## hexagonal intermetallic AgTaCu2 (space group P-6m2, no. 187)
PBEsol results
bulk modulus: 150 GPa

## orthorhombic barium neodymium gallium oxide BaNdGaO4 (space group P2_12_12_1, no. 19), Zr at the Nd position (Zr_Nd), in the growth limit that most favours this defect
r2SCAN with HSE06 band edges results
ΔEf(q = +1) with the Fermi energy at the VBM: -1.34 eV
ΔEf(q = -1) with the Fermi energy at the VBM: 6.78 eV

## monoclinic Mn2As2O7 (space group P2_1/c, no. 14)
r2SCAN results
heat of formation: -1.61 eV/atom

## triclinic C22H14F2 (space group P-1, no. 2)
r2SCAN+rVV10 results
average QTAIM charge of C: 0.02 e
average QTAIM charge of H: 0.07 e
average QTAIM charge of F: -0.70 e

## rhombohedral strontium indium phosphide SrIn2P2 (space group R-3m, no. 166)
HSE06 with spin–orbit coupling results
intrinsic S at 600 K: -180 μV/K
intrinsic S at 900 K: -79 μV/K

## tetragonal niobium vanadium oxide NbVO5 (space group P4/nmm, no. 129), under uniaxial strain of +1% in the [001] direction
evGW@r2SCAN results
calculated band gap: 4.08 eV

## orthorhombic strontium calcium tin nitride Sr5Ca2Sn3N2 (space group Cmmm, no. 65)
r2SCAN results
average QTAIM charge of Sr: 1.32 e
average QTAIM charge of Ca: 1.37 e
average QTAIM charge of Sn: -1.75 e
average QTAIM charge of N: -2.05 e

## β-AgCuPO4, (001) face, terminated by Cu over 2 O, from the bulk band edges
HSE06 results
valence band maximum below the vacuum level: 7.68 eV

## tetragonal intermetallic MnPt6Zn (space group P4/mmm, no. 123)
r2SCAN results
C_abs/V of a small sphere in water (400–700 nm): 11 μm²/μm³
C_abs/V of a small sphere in water (700–1350 nm): 3.9 μm²/μm³

## monoclinic PdSiP (space group C2/m, no. 12)
r2SCAN results
C_abs/V of a small sphere in water (400–700 nm): 11 μm²/μm³
C_abs/V of a small sphere in water (700–1350 nm): 3.3 μm²/μm³

## rhombohedral sodium gold fluoride NaAuF6 (space group R-3, no. 148)
r2SCAN shifted to the HSE06 gap results
index of refraction at 589 nm for light polarized perpendicular to the c-axis: 1.70
refractive index at 589 nm for light polarized along c: 1.72

## C2/c zinc metasilicate (100) deposited on P4_2/mnm magnesium fluoride (101)
r2SCAN+rVV10 with HSE06 band edges results
VBO (ZnSiO3 relative to MgF2): 1.48 eV
CBO (ZnSiO3 relative to MgF2): -2.61 eV

## orthorhombic intermetallic Ti2W10Al3Cu (space group Fmm2, no. 42), (001)-plane biaxial strain: +1.5%
PBEsol+DMFT results
highest long-lived on-site d-electron moment in the paramagnetic (PM) phase: 0.127 Bohr magnetons
maximum equal-time d-shell moment: 1.595 Bohr magnetons
quasi-particle mass in units of the bare band mass: 1.028

## 8H-ZnS (space group P6_3mc, no. 186), P at the S position (P_S), Wyckoff 2b, x = 1/3, y = 2/3, z = 0.22, at the chemical potential limit most favourable to the defect
r2SCAN with HSE06 band edges results
ΔEf(q = 0) with the Fermi energy at the VBM: 1.22 eV
ΔEf(q = -1) with the Fermi energy at the VBM: 2.31 eV

## monoclinic intermetallic La3In3Al (space group C2/m, no. 12)
r2SCAN results
ρλ along the worst axis: 62.0 ×10⁻¹⁶ Ω m²
degree of transport spin polarisation: 23 %

## rhombohedral strontium indium rhodium oxide Sr2InRh3O8 (space group R3m, no. 160)
r2SCAN results
EFG tensor eigenvalue Vzz for In: 13.7 ×10²¹ V/m²
ηQ(In): 0.00
magnitude of the In quadrupole coupling constant: 257 MHz
highest ν_NQR(In): 42.8 MHz
EFG tensor eigenvalue Vzz for Rh: -3.84 ×10²¹ V/m²
ηQ(Rh): 0.60